Simulation summary

1. GeBiSbS4 (I-4m2): LDA conventional cell volume (14 atoms) 321.1 Å³
2. V4PdSi5 (P4/mmm): HSE06 conventional cell volume 130.0 Å³, number of atoms in the cell 10
3. ordered CdS0.5Se0.5 (I-42d): PBEsol conventional cell volume (16 atoms) 423.6 Å³
4. HfNbCN (R3m): LDA conventional cell volume (hexagonal axes, 12 atoms) 133.3 Å³, volume per atom 11.11 Å³
5. Hf3Sc3Ru4Ga2 (I4/mmm): HSE12s conventional cell volume (Z = 2) 412.3 Å³
6. CoAgRu6 (P2/m): SevenNet-l3i5 (machine-learned potential) conventional cell volume 112.9 Å³, number of formula units Z 1
7. ordered Hf0.5Ti0.5CrN (Pm): SevenNet-l3i5 (machine-learned potential) conventional cell volume (6 atoms) 69.54 Å³
8. half-Heusler MnPdSb: r²SCAN conventional cell volume 239.1 Å³, number of atoms in the cell 12
9. Ta4W3Ru (Pmmm): MACE-MPA-0 (machine-learned potential) conventional cell volume (Z = 1) 134.4 Å³
10. LiSc2Te4 (R-3m): r²SCAN+rVV10 conventional cell volume (hexagonal axes) 585.7 Å³, number of atoms in the cell 21, volume per atom 27.89 Å³
11. HfZrS4 (P-4m2): r²SCAN conventional cell volume 123.3 Å³, number of formula units Z 1
12. Ba2ScO3F (Immm): r²SCAN conventional cell volume (14 atoms) 230.9 Å³, volume per atom 16.49 Å³
13. C5H7N11O6 (P-1): SCAN+rVV10 conventional cell volume (58 atoms) 545.3 Å³
14. WSSe (R3m): r²SCAN+D3(BJ) conventional cell volume (hexagonal axes) 172.9 Å³, number of formula units Z 3
15. AgGaS2 (P-4m2): HSE06 conventional cell volume (4 atoms) 86.40 Å³
16. MgY2ScP (P4/mmm): HISS conventional cell volume 140.7 Å³, number of atoms in the cell 5
17. Sr2BiTaO6 (Pmm2): PBEsol conventional cell volume (10 atoms) 167.2 Å³
18. KAuS (Cmcm): r²SCAN conventional cell volume (12 atoms) 331.0 Å³
19. ScLu2AlO6 (C2/m): r²SCAN+D3(BJ)-ATM conventional cell volume (Z = 2) 219.8 Å³, volume per atom 10.99 Å³
20. WS3 (P4/ncc): rVV10 conventional cell volume (Z = 4) 398.8 Å³, volume per atom 24.93 Å³
21. Dy2SiTe (R3m): PBEsol conventional cell volume (hexagonal axes, 48 atoms) 1246 Å³, volume per atom 25.96 Å³
22. PtNi2Al4 (R-3m): SevenNet-l3i5 (machine-learned potential) conventional cell volume (hexagonal axes, Z = 3) 318.2 Å³
23. Sc2InSe (P63/mmc): r²SCAN conventional cell volume 180.2 Å³, number of atoms in the cell 8, volume per atom 22.52 Å³
24. LiCaBr3 (R3c): r²SCAN conventional cell volume (hexagonal axes, 30 atoms) 840.4 Å³, volume per atom 28.01 Å³
25. L12 AuAg3 (Pm-3m): PBEsol conventional cell volume (Z = 1) 67.42 Å³
26. La6Ru2Au (C2/m): r²SCAN conventional cell volume 507.1 Å³, number of atoms in the cell 18
27. SmPdAs (P63mc): r²SCAN conventional cell volume 124.8 Å³, number of atoms in the cell 6, volume per atom 20.80 Å³
28. NbS2 (P-3m1): vdW-DF-cx conventional cell volume (3 atoms) 55.40 Å³
29. Sc3Ga2N5 (R-3m): PET-OMat-S+D3(BJ) (machine-learned potential) conventional cell volume (hexagonal axes) 316.7 Å³, number of formula units Z 3
30. V7Te12 (C2/m): r²SCAN+rVV10 conventional cell volume (Z = 2) 955.3 Å³, volume per atom 25.14 Å³
31. Ba2Sn2Bi (P4/mbm): r²SCAN+rVV10 conventional cell volume (10 atoms) 366.6 Å³
32. SiTeO4 (Cmmm): PBE+D3(BJ) conventional cell volume 135.6 Å³, number of formula units Z 2